Crystal & Symmetry & Functional & R(450 nm) [%] & R(550 nm) [%] & R(633 nm) [%] & R(650 nm) [%] \\
\hline
scandium niobium silicide ScNbSi & I4/mmm, no. 139 & r2SCAN meta-GGA & 53 & 53 & 52 & 53 \\
ScRhCu2 intermetallic & I4/mmm, no. 139 & r2SCAN meta-GGA & 49 & 48 & 48 & 47 \\
Ca2AuSn intermetallic & Fm-3m, no. 225 & r2SCAN meta-GGA & 56 & 52 & 59 & 60 \\
Mg2RhAg2 intermetallic & Cmmm, no. 65 & r2SCAN meta-GGA & 56 & 61 & 71 & 71 \\